Mg₃ZnO₄ in P4/mmm by r2SCAN -> mean phonon frequency (Mg) 343 cm-1, mean phonon frequency (Zn) 186 cm-1, mean phonon frequency (O) 430 cm-1